First-principles data

PET-OMAD-S (machine-learned potential) run on AgSbS2 (space group Pnma), (100) surface, 6.2 Å film finished: surface energy γ = 0.4 J/m2